* Sr2YCu2CrO8 in P4/mmm: r2SCAN+U net spin moment 0.0 μ_B/atom